## YSiF$_7$ (P2$_1$, #4)
HSE results
calculated band gap: 10.18 eV

## Y$_2$Cr$_2$B$_3$ (C2/m, #12), on the lattice of Y2Cr2C3
r²SCAN results
calculated band gap: 0.00 eV

## Al$_5$P$_3$AsSb (R3m, #160)
HISS results
calculated band gap: 0.89 eV

## Ba6TiO8 (Fm-3m)
HSE results
calculated band gap: 3.37 eV

## C16H8N2 (P-1), at 1 GPa
r2SCANh results
calculated band gap: 2.03 eV

## WRu$_3$N$_4$ (P3m1, #156)
GGA-PBEsol results
calculated band gap: 0.00 eV

## 2H-NbSe$_2$ (P6$_3$/mmc, #194), +4.5% uniaxial strain along [1-100], other dimensions held
HISS results
calculated band gap: 0.00 eV
experiment: unstrained NbSe2 (2H, P63/mmc): band gap 0 eV (a metal, no gap)

## K2AcLuSe4 (P2/m)
DSH results
calculated band gap: 3.75 eV

## Cu$_2$Ga$_2$Al (P-3m1, #164)
HSE results
calculated band gap: 0.00 eV

## BiCdO$_2$Cl (P2$_1$/m, #11)
HSE results
calculated band gap: 4.17 eV

## Zr3CN2 (P-3m1)
r²SCAN results
calculated band gap: 0.00 eV

## Ta$_2$TiIr (Fm-3m, #225)
HSE results
calculated band gap: 0.00 eV